## Pm-3m YPt3(110) on Fd-3m Gd2Ti2O7(110)
r2SCAN+rVV10 with HSE06 band edges results
remark: this method failed a lab check: a barrier's change between two metals on one substrate; 4f levels left out
φBn: 0.69 eV
φBp: 3.80 eV

## hexagonal TaSi2 (10-10) on cubic ZnSe (110)
r2SCAN+rVV10 with HSE06 band edges results
remark: this method failed a lab check: a barrier's change between two metals on one substrate
φBn: 0.874 eV
φBp: 1.47 eV

## NiSi(100)/Si(111) contact with As dopant atoms on interfacial Si sites, 1.3×10¹⁴ per cm²
DFT-HSE06 results
remark: a nearly equal site gives another shift; an idealized interface; the same calculation in r2SCAN failed its lab check
electron injection barrier at the contact: 0.39 eV
valence-band Schottky barrier: 0.76 eV

## tetragonal Mo2B (211) on cubic GeTe (100)
r2SCAN+rVV10 with HSE06 band edges results
remark: this method failed a lab check: a barrier's change between two metals on one substrate
φBn: 0.273 eV
φBp: 0.00874 eV

## body-centered tetragonal In (101) on monoclinic Al2O3 (100)
r2SCAN+rVV10 with HSE06 band edges results
remark: this method failed a lab check: a barrier's change between two metals on one substrate
φBn: 2.33 eV
φBp: 4.31 eV

## rhombohedral Pd20Te7 (10-11) on wurtz-stannite Cu2ZnSiS4 (110)
r2SCAN+rVV10 with HSE06 band edges results
remark: this method failed a lab check: a barrier's change between two metals on one substrate
φBn: 1.87 eV
φBp: 0.834 eV

## hexagonal Ta2AlC (0001) on hexagonal BN (0001)
r2SCAN+rVV10 with HSE06 band edges results
remark: this method failed a lab check: a barrier's change between two metals on one substrate
φBn: 2.48 eV
φBp: 3.03 eV

## amorphous La0.6Ga0.4O1.5/GaN heterojunction
r2SCAN with hybrid band edges results
remark: a learned potential made the glass; this method failed a lab check: barrier for electrons
conduction band offset (La0.6Ga0.4O1.5 minus GaN): 1.416 eV

## PtCoO2/GaN (000-1) stack
r2SCAN with HSE06 band edges results
remark: this method failed its lab check
φBn: 1.48 eV
φBp: 1.67 eV

## Ni/4H-SiC (000-1) stack
r2SCAN with HSE06 band edges results
remark: this method failed its lab check
φBn: 1.35 eV
φBp: 1.79 eV
expt.: Ni on SiC (4H): Schottky barrier for electrons = 1.6 eV (C-face, hydrogen-terminated before metallization, I-V), Schottky barrier for holes = 1.31 eV ((0001) face, p-type, ideality 1.29, I-V)

## Hf5Si3/Si (110) stack, with segregated Sn
r2SCAN with HSE06 band edges results
remark: this method failed its lab check
φBn: 0.38 eV
φBp: 0.74 eV

## Sc3Si5(11-20)/Si(001) contact with N dopant atoms on interfacial Si sites, 1.12×10¹⁴ per cm²
DFT-HSE06 results
remark: another sort of site lies lower; an idealized interface; the same calculation in r2SCAN failed its lab check
electron injection barrier at the contact: 0.19 eV
valence-band Schottky barrier: 0.96 eV

## TiSi2/AlSb (110) stack
r2SCAN with HSE06 band edges results
remark: this method failed a lab check: a barrier's change between two contacts on one III–V crystal; this method failed a lab check: a barrier's change between two nitrides or other such compounds on Si or Ge
φBn: 0.94 eV
φBp: 0.63 eV

## cubic TmMg (100) on cubic ZnAl2O4 (100)
r2SCAN+rVV10 with HSE06 band edges results
remark: this method failed a lab check: a barrier's change between two metals on one substrate; 4f levels left out
φBn: 1.87 eV
φBp: 4.17 eV

## Ca5Ge3 on SiGe(110)
r2SCAN with HSE06 band edges results
φBn: 0.837 eV
φBp: 0.197 eV

## Au(001) on LaAlO3(11−20) (rhombohedral perovskite structure)
r2SCAN+rVV10 with HSE06 band edges results
φBn: 1.91 eV

## cubic NiAl (111) on tetragonal Ga2Te5 (100)
r2SCAN+rVV10 with HSE06 band edges results
remark: this method failed a lab check: a barrier's change between two metals on one substrate
φBn: 0.243 eV
φBp: 1.25 eV

## MAX-phase Ti2GaN (0001) on hexagonal CdS (10-10)
r2SCAN+rVV10 with HSE06 band edges results
remark: this method failed a lab check: a barrier's change between two metals on one substrate
φBn: 0.44 eV
φBp: 1.75 eV

## Ti2Ga/6H-SiC (0001) stack
r2SCAN with HSE06 band edges results
remark: this method failed its lab check
φBn: 0.79 eV
φBp: 2.11 eV

## ZnO (11−20)–Sn (100) interface
r2SCAN+rVV10 with HSE06 band edges results
φBn: -0.05 eV

## cubic LaSn3 (100) on cubic CaO (100)
r2SCAN+rVV10 with HSE06 band edges results
remark: this method failed a lab check: a barrier's change between two metals on one substrate
φBn: 1.86 eV
φBp: 3.45 eV

## ZrNi2Ga/BP (001) stack
r2SCAN with HSE06 band edges results
remark: this method failed its lab check
φBn: 1.14 eV
φBp: 0.80 eV

## B2 TiRe (110) on rhombohedral BiFeO3 (11-20)
r2SCAN+rVV10 with HSE06 band edges results
remark: this method failed a lab check: a barrier's change between two metals on one substrate
φBn: 1.07 eV
φBp: 2.31 eV

## SrVO3/β-Ga2O3 (100) stack
r2SCAN with HSE06 band edges results
remark: this method failed its lab check
φBn: 0.93 eV
φBp: 3.25 eV

## Zr2Cu/AlN (10-10) stack
r2SCAN with HSE06 band edges results
remark: this method failed its lab check
φBn: 2.45 eV
φBp: 3.16 eV

## PtZn/Ge (110) stack
r2SCAN with HSE06 band edges results
remark: this method failed its lab check
φBn: 0.54 eV
φBp: 0.11 eV

## Li/Ga2AsP (001) stack
r2SCAN with HSE06 band edges results
remark: this method failed a lab check: a barrier's change between two contacts on one III–V crystal; this method failed a lab check: a barrier's change between two nitrides or other such compounds on Si or Ge
φBn: 0.74 eV
φBp: 1.07 eV

## LuB2/6H-SiC (0001) stack
r2SCAN with HSE06 band edges results
remark: this method failed its lab check
φBn: 1.03 eV
φBp: 1.88 eV

## hexagonal AuSn (10-10) on orthorhombic SrSnO3 (010)
r2SCAN+rVV10 with HSE06 band edges results
remark: this method failed a lab check: a barrier's change between two metals on one substrate
φBn: 0.612 eV
φBp: 2.96 eV

## YSb/BP (110) stack
r2SCAN with HSE06 band edges results
remark: this method failed a lab check: a barrier's change between two contacts on one III–V crystal; this method failed a lab check: a barrier's change between two nitrides or other such compounds on Si or Ge
φBn: 1.33 eV
φBp: 0.62 eV

## LaGaO3 (120)–Pd (001) interface
r2SCAN+rVV10 with HSE06 band edges results
φBn: 2.98 eV

## H interstitial at the MoSi2/Si interface with MoSi2(110) ∥ Si(001), 1.12×10¹⁴ per cm²
DFT-r2SCAN results
remark: an idealized interface; this method failed its lab check
electron injection barrier at the contact: 0.56 eV
valence-band Schottky barrier: 0.22 eV